DFT results

r²SCAN run on Sc4Zr3O12 (#1) (remark: signs depend on the cell's orientation) finished: r22^ion = 0.33 pm/V, r32^ion = -0.30 pm/V, r11^ion = 0.26 pm/V, r12^ion = -0.25 pm/V, r33^ion = 0.17 pm/V, r43^ion = -0.10 pm/V
r2SCAN and r2SCAN+rVV10 run on KPrSiS4 (#4) (remark: signs depend on the cell's orientation) finished: r32^ion = 0.86 pm/V, r12^ion = 0.95 pm/V, r52^ion = -0.63 pm/V, r22^ion = -0.24 pm/V, r43^ion = 0.07 pm/V, r61^ion = -0.04 pm/V
r²SCAN run on AgZnAsS3 (#9) (remark: signs depend on the cell's orientation) finished: r33^ion = 4.19 pm/V, r42^ion = 2.39 pm/V, r31^ion = -1.80 pm/V, r11^ion = -0.45 pm/V, r62^ion = -0.08 pm/V, r21^ion = -0.04 pm/V
r²SCAN run on Ag2CdSiTeS3 (#8) (remark: signs depend on the cell's orientation) finished: r51^ion = -1.18 pm/V, r13^ion = -0.98 pm/V, r42^ion = 1.67 pm/V, r53^ion = 0.08 pm/V, r11^ion = -0.22 pm/V, r31^ion = 0.31 pm/V